Calculated properties

tetragonal ScMnRhSi2 in I-4m2 | r²SCAN | Sc 3d PDOS at EF (states/eV/Sc atom): 0.49 | Mn 3d PDOS at EF (states/eV/Mn atom): 0.39 | Rh 4d PDOS at EF (states/eV/Rh atom): 0.32 | Si 3p PDOS at EF (states/eV/Si atom): 0.16